Simulation summary

## Cl3 Cs2 F1 H2 (Fmm2, no. 42)
PET-MAD-S 1.6+D3(BJ) (machine-learned potential) results
conventional cell volume: 867.8 Å³
number of atoms in the cell: 32

## Mo1 N2 Ta1 (P-6m2, no. 187)
r2SCAN meta-GGA results
cell volume V (4 atoms): 41.98 Å³

## Si3Ge7 (R3m)
PET-OMAD-S (machine-learned potential) results
cell volume (hexagonal axes, 30 atoms): 655.5 Å³

## AgPS3 (P42/mnm)
r2SCAN+rVV10 results
unit-cell volume (20 atoms): 466.2 Å³